## AgBr [P3̄m1]
HSE06 results
cell volume V (10 atoms): 299.1 Å³
volume per atom: 29.91 Å³

## C7H10F6O3 [P21]
r2SCAN+rVV10 results
cell volume V: 468.5 Å³
number of atoms in the cell: 52
volume per atom: 9.010 Å³

## Zn₂Ir₃La₃ [Cmcm]
r²SCAN results
unit cell volume (Z = 4): 705.6 Å³

## AlGd₂SrP₃ [Cmce]
PBE+U results
unit cell volume: 1329 Å³
number of formula units Z: 8

## Pt₃SeS₅ [Cm]
PET-OMat-S+D3(BJ) (machine-learned potential) results
remark: doubtful: it relaxed to a cell whose proportions differ from the given one's by over 8%
unit cell volume: 319.3 Å³
number of formula units Z: 2

## VO4 [C2/c]
r2SCAN+D3(BJ) results
cell volume: 456.4 Å³
number of formula units Z: 8

## PtRu₂Nb [C2/m]
vdW-DF3-opt1 results
conventional cell volume: 117.3 Å³
number of atoms in the cell: 8

## Sn₄In₈Cd₃CoAs₁₆ [I4̄m2]
r2SCAN+rVV10 results
unit-cell volume: 1760 Å³
number of atoms in the cell: 64